Computed values

optB88-vdW run on ordered Hf0.75Zr0.25O2 (space group P-4m2, tetragonal), -2% biaxial strain in the (110) plane finished: calculated minimum direct band gap = 4.140 eV
r2SCAN run on Sc3NiPt2 (space group P4/mmm, tetragonal) finished: Sc 3d contribution to N(E_F) in states per eV per Sc atom = 0.50, Ni 3d contribution to N(E_F) in states per eV per Ni atom = 0.51, Pt 5d contribution to N(E_F) in states per eV per Pt atom = 0.23
r2SCAN run on Cs2KTbF6 (space group I4/m, tetragonal) finished: conduction-band effective mass = 0.49 m_e
r2SCAN+rVV10 run on Rb2CaSn2S4 (space group C2/m, monoclinic) finished: volume per atom = 29 A^3/atom
r2SCAN run on SmCo2Ge2 (space group I4/mmm, tetragonal) finished: ħω_p (intraband, unscreened) = 3.48 eV, position of the lowest plasmon resonance = 17.34 eV, solar absorptance of an opaque sample = 49 %, visible light transmittance of a 10 nm film = 33 %, average imaginary part of the interband relative permittivity (800–2500 nm) = 24
HSE06 run on LiMnI3 (space group C2/m) finished: magnitude of the largest Mn magnetic moment within atomic spheres = 4.51 Bohr magnetons
r2SCAN with spin–orbit coupling run on TiSn4O10 (space group P-1, triclinic), hole carriers finished: Seebeck coefficient S at T = 900 K and doping concentration 1e+18 cm⁻³ = 697 μV K⁻¹, Seebeck coefficient S at T = 900 K and doping concentration 1e+19 cm⁻³ = 499 μV K⁻¹, Seebeck coefficient S at T = 900 K and doping concentration 1e+20 cm⁻³ = 304 μV K⁻¹, Seebeck coefficient S at T = 900 K and doping concentration 1e+21 cm⁻³ = 128 μV K⁻¹
r2SCAN run on Ti4InC2Bi (space group P-6m2) finished: average QTAIM charge of Ti = 1.48 e, average QTAIM charge of In = -0.82 e, average QTAIM charge of C = -2.15 e, average QTAIM charge of Bi = -0.78 e
r2SCAN run on YInGa2S6 (space group C2/c, monoclinic) finished: shortest Ga–S distance = 2.25 Å, shortest In–S distance = 2.54 Å, shortest Y–S distance = 2.70 Å
r2SCAN+rVV10 run on AgTlPo (space group Pnma, orthorhombic) finished: shortest Ag–Po distance = 2.88 Å, shortest Ag–Tl distance = 3.38 Å
r2SCAN run on Gd2Ni2Al (space group Immm, orthorhombic) finished: magnetic moment per atom = 0.0 μB/atom
HSE06 run on monoclinic ZrO2 (space group P2_1/c, monoclinic), interstitial fluorine next to a gallium-for-zirconium substitution (remark: Ga_Zr–F_i(+1) can rearrange into a lower defect; a lower state of Ga_Zr–F_i(+1) may be missing) finished: donor level (+/0) above E_v = 0.58 eV, donor ionization energy (+/0) = 4.63 eV